Computed values

| compound | space group | system | method | remark | result |
|---|---|---|---|---|---|
| HfZrC2 (hafnium zirconium carbide) | #123 | - | PBEsol | - | density of states within about 0.2 eV of the Fermi level 0.142 states/eV per atom; Drude plasma energy (mean over directions) 3.256 eV; Drude plasma energy (in the basal plane) 3.259 eV; Drude plasma energy (along c) 3.252 eV; resistivity times mean free path, ρλ (mean over directions) 29.68 10⁻¹⁶ Ω m²; resistivity times mean free path, ρλ (in the basal plane) 29.86 10⁻¹⁶ Ω m² |
| SnS (tin sulfide) | #131 | - | LDA | - | density of states within about 0.2 eV of the Fermi level 0.482 states/eV per atom; mean Fermi velocity 4.913 10⁵ m/s |
| Nb-Ru-Pt-Cu compound NbRuPtCu | #99 | in the NbRuPtAl lattice | PBEsol | - | density of states within about 0.2 eV of the Fermi level 0.884 states/eV per atom; mean Fermi velocity 3.766 10⁵ m/s; Drude plasma energy (mean over directions) 5.479 eV; Drude plasma energy (in the basal plane) 6.034 eV; Drude plasma energy (along c) 4.153 eV; resistivity times mean free path, ρλ (mean over directions) 7.636 10⁻¹⁶ Ω m² |
| rock-salt LaS | #225 | (001) plane strained biaxially by +2% | PBEsol | - | density of states within about 0.2 eV of the Fermi level 0.587 states/eV per atom; mean Fermi velocity 6.751 10⁵ m/s; Drude plasma energy (mean over directions) 5.675 eV; Drude plasma energy (in the basal plane) 5.586 eV; Drude plasma energy (along c) 5.847 eV; resistivity times mean free path, ρλ (mean over directions) 11.35 10⁻¹⁶ Ω m² |
| Ba2CaN2 (barium calcium nitride) | #139 | - | PBE+D4 | doubtful | density of states within about 0.2 eV of the Fermi level 0.760 states/eV per atom |
| CoPtIrAl3 | P4mm | - | PBE | - | density of states within about 0.2 eV of the Fermi level 0.355 states/eV per atom |
| Zr-Ni-Zn compound ZrNi4Zn | #216 | uniaxial [001] strain of -1.6% | PW91 | - | density of states within about 0.2 eV of the Fermi level 0.606 states/eV per atom |
| AgCuAl3 | P3m1 | - | PBEsol | - | density of states within about 0.2 eV of the Fermi level 0.288 states/eV per atom; shear modulus (Hill average) 29.46 GPa; Young's modulus (Hill average) 80.57 GPa; elastic constant C11 159.7 GPa; elastic constant C12 87.99 GPa; elastic constant C13 57.23 GPa |